Experiment gives undoped ZnGeAs2 (I-42d) a band gap of 1.15 eV. Calculations on a substitutional silver impurity at the germanium site in chalcopyrite ZnGeAs2 (site fraction 1/8) with HSE06 yield a theoretical width of the largest electronic gap close to EF of 0.451 eV and a theoretical energy gap between occupied and unoccupied states of 0.000 eV.